First-principles data

According to DFT (PBEsol), KNaLiAu3P2 (R3m) (remark: doubtful) has a reflectance (589 nm) of 35.10 % and an extinction coefficient k at 589 nm of 1.567.